We ran r²SCAN+rVV10 on AgFeMo$_{2}$O$_{8}$ (space group C2/m, #12) and found that its total spin moment is 0.00 μB per formula unit.

We ran r²SCAN+rVV10 on Na$_{2}$Ti$_{3}$S$_{6}$ (space group R$\bar{3}$, #148) (remark: the magnetic order is undecided) and found that its total spin moment is 1.99 μB per formula unit.

We ran r2SCAN on KVNiAs$_{2}$ (space group P4/nmm, #129) and found that its total spin moment is 0.00 μB per formula unit.

When K$_{3}$PtO$_{4}$ (space group P4/mmm, #123) is calculated with r2SCAN, the total spin moment is 0.00 μB per formula unit.

We ran r2SCAN on LuIr(BO$_{3}$)$_{2}$ (space group R$\bar{3}$, #148) and found that its total spin moment is 0.00 μB per formula unit.

When Ca$_{2}$Pd$_{2}$Ge (space group P4/mbm, #127) is calculated with r2SCAN, the total spin moment is 0.00 μB per formula unit.

We ran r2SCAN on Hf3FePd12 (space group P4/mmm) and found that its total spin moment is 0.00 μB per formula unit.

When LiNdGeO$_{4}$ (space group Pbcn, #60) is calculated with HSE06 (remark: 4f moments left out), the total spin moment is 0.00 μB per formula unit.

When vanadium oxyphosphate (space group P4/n, #85) is calculated with r2SCAN, the total spin moment is 0.00 μB per formula unit.

When Zr$_{4}$BeB$_{7}$ (space group P6/mmm, #191) is calculated with r2SCAN, the total spin moment is 0.00 μB per formula unit.

When Cd$_{2}$BeTe$_{3}$ (space group Imm2, #44) is calculated with r2SCAN, the total spin moment is 0.00 μB per formula unit.

We ran r2SCAN on Ba$_{6}$AuScHf$_{4}$O$_{18}$ (space group Immm, #71) and found that its total spin moment is 0.00 μB per formula unit.

When trinickel aluminide (space group P6$_{3}$/mmc, #194) is calculated with PBEsol, the total spin moment is 0.47 μB per formula unit.

When Pd$_{3}$Pb$_{4}$ (space group P$\bar{3}$m1, #164) is calculated with r²SCAN+rVV10, the total spin moment is 0.00 μB per formula unit.

When EuNpO3 (space group Pnma) is calculated with r2SCAN, the total spin moment is 10.0 μB per formula unit.

We ran r2SCAN on Cs4CrAgAs3 (space group P21/m) and found that its total spin moment is 0.00 μB per formula unit.